DFT results

formula; symmetry; theory; result
Ti2TaC; P63/mmc; OFR2; "volume of the conventional unit cell 112.8 Å³; number of atoms in the cell 8"
PbGe2Br6; C2/m; rVV10; volume of the conventional unit cell (18 atoms) 577.3 Å³
Sb2O3; P-3m1; r²SCAN+D4; "volume of the conventional unit cell 69.92 Å³; number of formula units Z 1"
TiTaC2; Pmm2; PET-OMAD-S (machine-learned potential); "volume of the conventional unit cell 43.70 Å³; number of atoms in the cell 4"
MgMn2B4; Immm; r²SCAN; volume of the conventional unit cell (Z = 2) 124.5 Å³
Ge3S2Se; Cmcm; r²SCAN; "volume of the conventional unit cell (24 atoms) 514.5 Å³; volume per atom 21.44 Å³"
Sr4Dy2NiAl2O11; Immm; r²SCAN; "volume of the conventional unit cell 499.6 Å³; number of formula units Z 2; volume per atom 12.49 Å³"
Cs2KSiF7; P4/mbm; r²SCAN+rVV10; "volume of the conventional unit cell 388.7 Å³; number of formula units Z 2"
Ni4TiSi3; R3; RPBE; "volume of the conventional unit cell (hexagonal axes) 296.6 Å³; number of formula units Z 3"
PtNiGe3; P3m1; GGA-PBEsol; volume of the conventional unit cell (5 atoms) 80.40 Å³
Nb4W5Mo; P4/mmm; r²SCAN; volume of the conventional unit cell (10 atoms) 165.8 Å³
Sr2Au2BiSb; P-4m2; MACE-MPA-0 (machine-learned potential); volume of the conventional unit cell (6 atoms) 181.2 Å³
Rh2MnIn; P4/mmm; r²SCAN; "volume of the conventional unit cell 61.27 Å³; number of formula units Z 1"
Al2PAs; I-42d; PBEsol+D3(BJ); "volume of the conventional unit cell 338.6 Å³; number of formula units Z 4"
VMoC; Pna21; r²SCAN; volume of the conventional unit cell (Z = 4) 139.3 Å³
TiMo2Al9; Fmmm; PET-OMAD-S (machine-learned potential); "volume of the conventional unit cell 718.1 Å³; number of formula units Z 4; volume per atom 14.96 Å³"